Calculated properties

According to Stillinger-Weber (force field), rhombohedral ordered Cd0.4Hg0.6Te (R3m) ((0001) plane strained biaxially by -3%, remaining dimensions unchanged) has an energy relative to the unstrained structure of 19.48 meV per atom and a ⟨σ_∥⟩ (tension positive) of -3.253 GPa.

According to MACE-MPA-0 (machine-learned potential), trigonal Sr2AgHgBi2 (P3m1) ((0001) plane strained biaxially by +1.5%, remaining dimensions unchanged) has an energy relative to the unstrained structure of 3.331 meV per atom and a ⟨σ_∥⟩ (tension positive) of 1.069 GPa.